compound; space group; theory; result
MgScTa; Fmm2; PBEsol; "unit cell volume (12 atoms) 244.0 Å³; volume per atom 20.33 Å³"
BiKSSe; #8; PBEsol; "unit cell volume 900.8 Å³; number of formula units Z 8"